Calculated properties

* Pb₃Hg₅Se₈ (space group P3m1): PET-OMAD-S (machine-learned potential) volume of the unit cell 512.6 Å³, number of atoms in the cell 16
* Li3NbO4 (space group Cmcm): r²SCAN+rVV10 unit cell volume (32 atoms) 290.6 Å³
* Sc₃O₄Br (space group P4/mmm): DFT-r2SCAN unit cell volume 116.1 Å³, number of formula units Z 1, volume per atom 14.51 Å³
* Ba₃Cr₂O₈ (space group R3̄m): DFT-PBE unit cell volume (hexagonal axes, Z = 3) 626.7 Å³